crystal & symmetry & system & method & result \\
\hline
AlCr$_{2}$C MAX phase & P6$_{3}$/mmc & Ir incorporated on the Al sublattice, 1 in 8 & PET-OMat-S (machine-learned potential) & substitutional energy 0.0 eV \\
Ba$_{2}$As$_{2}$Se$_{5}$ & Cc & - & r2SCAN+rVV10 & mean Bader atomic volume of barium 29.1 Å3; mean Bader atomic volume of arsenic 21.6 Å3; mean Bader atomic volume of selenium 35.6 Å3 \\